DFT-HSE06 gives the yttrium–yttrium complex (YZr–YZr) in monoclinic ZrO2 in P21/c, monoclinic a net spin moment at charge 0 of 0 Bohr magnetons and a net spin moment at charge -2 of 0 Bohr magnetons.